* Cu3Te4 (space group C2/m): r2SCAN hull distance 100 meV/atom, cohesive energy per atom 2.94 eV atom⁻¹, density of states at the Fermi level 0.52 per eV per atom, bare Sommerfeld coefficient 8.61 mJ/(mol K²), volumetric mass density 7.51 g/cm^3, formation energy with SOC 0.023 eV atom⁻¹
* Au3Ga2Bi2 (space group C2/m): r2SCAN hull distance 59 meV/atom, cohesive energy per atom 3.00 eV atom⁻¹, density of states at the Fermi level 0.25 per eV per atom, bare Sommerfeld coefficient 4.06 mJ/(mol K²), volumetric mass density 11.28 g/cm^3, formation energy with SOC -0.075 eV atom⁻¹